Computed values

Al$_6$P$_5$As [No. 21]; PBEsol; lowest optical phonon at the zone centre (negative if imaginary): 107.3 cm⁻¹; mean electronic relative permittivity: 8.516; mean lattice thermal conductivity at 300 K: 39.41 W/(m K); mean lattice thermal conductivity at 300 K with a single isotope of each element: 39.41 W/(m K); long-wavelength refractive index (mean over directions): 2.918
Zn6HfO8 [Fm-3m]; PBEsol; calculated smallest direct gap: 1.118 eV
zinc sulfide (110) (F$\bar{4}$3m)/bismuth tantalate (010) (Pnna); r²SCAN+rVV10; work of separation: 0.539 J/m²; shortest distance across: 1.96 Å; interface dipole: 2.18 eV
SnRhCa$_2$O$_6$ [No. 14]; HSE06; calculated band gap: 1.72 eV
MgRhF6 [P312]; r2SCAN; hole mass (in the ab plane): 11 m_e; hole mass (along c): 43 m_e
Sr$_4$Si$_{23}$ [No. 223]; r2SCAN; formation energy: -0.10 eV per atom
PdFeTi$_2$Sb$_2$ [No. 122]; r2SCAN (remark: may be too low, without LO-TO splitting); highest phonon frequency: 309 cm-1
rhombohedral Fr2ICl [R-3m, #166]; r²SCAN+rVV10 shifted to the HSE06 gap; refractive index at 589 nm (across c): 1.72; refractive index at 589 nm (along c): 1.73
amorphous Ge$_{14}$Te$_{46}$Se$_{40}$; r²SCAN+rVV10 (remark: a learned potential made the glass; this method failed its lab check; its conductivities tend to be low); Allen-Feldman thermal conductivity (100 K): 0.121 W/(m K); Allen-Feldman thermal conductivity (150 K): 0.125 W/(m K); Allen-Feldman thermal conductivity (200 K): 0.127 W/(m K); Allen-Feldman thermal conductivity (250 K): 0.128 W/(m K); Allen-Feldman thermal conductivity (400 K): 0.129 W/(m K); Allen-Feldman thermal conductivity (500 K): 0.129 W/(m K)
C22H26F4I2N4O2 [P-1]; r²SCAN+rVV10; energy above hull: 264 meV/atom; cohesive energy: 4.64 eV/atom; density: 2.01 g/cm³; formation energy with spin-orbit coupling: -0.280 eV/atom
IrTlCs$_2$Br$_6$ [No. 225]; r²SCAN+rVV10; formation energy: -1.18 eV per atom
CoZrSi$_2$ [No. 166]; r2SCAN; density of states within about 0.2 eV of the Fermi level: 0.530 states/eV per atom; mean Fermi velocity: 4.412 10⁵ m/s; Drude plasma energy (mean over directions): 4.579 eV; Drude plasma energy (in the basal plane): 4.993 eV; Drude plasma energy (along c): 3.612 eV; resistivity times mean free path, ρλ (mean over directions): 11.25 10⁻¹⁶ Ω m²